At the DFT-PBEsol level, KInS2 (No. 5) shows a conventional cell volume (16 atoms) of 543.6 Å³ and a volume per atom of 33.98 Å³. At the DFT-r2SCAN level, Li10Cu2BN5 (No. 164) shows a conventional cell volume (18 atoms) of 200.5 Å³. At the DFT-PBEsol level, LiHfRhSi (No. 216) shows a conventional cell volume of 227.4 Å³ and a number of formula units Z of 4. According to PET-OMAD-S (machine-learned potential), In5Sn2 (No. 12) has a conventional cell volume of 362.4 Å³ and a number of formula units Z of 2. According to DFT-r2SCAN, KLiTe (P-6m2) has a conventional cell volume (3 atoms) of 95.85 Å³. At the vdW-DF2 level, CsIS2O (Cm) shows a conventional cell volume (10 atoms) of 318.5 Å³. According to DFT-r2SCAN, Fe4SiSb (No. 123) has a conventional cell volume (Z = 2) of 233.3 Å³. At the PET-MAD-S 1.6 (machine-learned potential) level, LaPtGe2 (No. 63) shows a conventional cell volume (Z = 4) of 338.8 Å³.